DFT results

With r2SCAN+rVV10, we obtain for CoMnSe2 (space group P-4m2) a vibrational free energy (50 K) of 27 meV/atom, a vibrational free energy (100 K) of 22 meV/atom, a vibrational free energy (200 K) of 0.0 meV/atom, a vibrational free energy (298 K) of -34 meV/atom, a vibrational free energy (600 K) of -179 meV/atom and a vibrational free energy (1000 K) of -432 meV/atom. Calculations on Pt3PdV6Ta6 (space group R3, #146) with DFT-PBEsol yield a volume of 15.2 Å³ per atom. Calculations on SrB2Se4 (space group R-3) with r2SCAN+rVV10 shifted to the HSE06 gap yield an onset of direct absorption at 1 per μm of 3.21 eV, a calculated onset above band gap of 0.00 eV, an onset of direct absorption at 10 per μm of 3.41 eV, a direct absorption at 589 nm of 0.00 per μm and an efficiency of an ideal solar cell 0.5 μm thick by direct absorption of 2.7 %. With DFT-r2SCAN, we obtain for the 193Ir Mössbauer effect in Ir2RhMn (space group I-4m2, #119) a mean isomer shift against Ir metal of 0.54 mm/s. With DFT-r2SCAN, we obtain for Sn2Mg2LaCa (space group P-3m1, #164) an interband ε2 (0.5 eV) of 10, an interband ε2 (0.75 eV) of 22, an interband ε2 (1 eV) of 18, an interband ε2 (1.25 eV) of 19, an interband ε2 (1.5 eV) of 20 and an interband ε2 (2 eV) of 19. With DFT-r2SCAN, we obtain for CrB-type calcium monosilicide a shear modulus of 41.7 GPa, a Young's modulus of 101 GPa, a Poisson ratio of 0.20, a density of 2.39 g/cm³, a hydrostatic bulk modulus of 56.6 GPa and a universal anisotropy index of 0.14. Experiment gives CaSi (Cmcm) a density of 2.32 g/cm³ (orthorhombic). With DFT-HSE06, we obtain for the Zn 2p3/2 level in orthorhombic zinc germanium nitride (space group Pna2_1, #33) a binding energy from the valence band top of 1016.88 eV. With r2SCAN+D3(BJ), we obtain for VF2Cl2 (space group P2/c, #13) (under 4.5 GPa) a lowest optical phonon at the zone centre (negative if imaginary) of 89.27 cm⁻¹. With mTASK, we obtain for AlCoMnTa (space group F-43m, #216) a hole mass (harmonic mean over directions) of 0.669 m_e. With DFT-r2SCAN, we obtain for ZnTeO4 (space group Pnc2, #30) an electron Frohlich coupling of 1.16, an electron polaron binding of 78 meV, an electron polaron mass of 0.35 m_e, a hole Frohlich coupling of 3.39, a hole polaron binding of 230 meV and a hole polaron mass of 4.8 m_e. With r2SCAN+rVV10, we obtain for trigonal Ge2Sb2Te5(0001) on an orthorhombic GeS(100) substrate a work of separation of 0.33 J/m², a shortest distance across of 3.65 Å and an interface dipole of -0.02 eV. With DFT-r2SCAN, we obtain for Co4Ni3 (space group Immm) a states at the Fermi level per eV per atom of its element (Co 3d) of 0.78 and a states at the Fermi level per eV per atom of its element (Ni 3d) of 0.50.